Simulation summary

Compound & Functional & Remark & Calculated insulator gap [eV] \\
\hline
single-layer MoSe2/a-Tm2O3 interface & dielectric-dependent PBE0 & a learned potential made the glass; this method failed its lab check; 4f levels left out & 5.657 \\
4H-SiC/a-La2Sr2O5 interface & dielectric-dependent PBE0 & a learned potential made the glass & 4.54 \\
GaN/a-Hf0.8Sr0.2O1.8 interface & dielectric-dependent PBE0 & a learned potential made the glass & 6.338 \\
amorphous Ta0.7Si0.3O2.01N0.22 on GaN & dielectric-dependent PBE0 & a learned potential made the glass & 5.571 \\